Task: estimate the r2SCAN+U result for BaCuO4V [P2_1].
Answer: net moment 0.00 μB/formula unit

Q: What does r2SCAN give for LaMg2 [P6_3/mmc]?
A: The net moment is 0.00 μB/formula unit.

Q: What does r2SCAN+D4 give for Mo2P5Si2 [R3m]?
A: The net moment is 0.00 μB/formula unit.

Q: What does r2SCAN+rVV10 give for Al2Si3O8(OH)2·H2O [P1]?
A: The net moment is 0.00 μB/formula unit.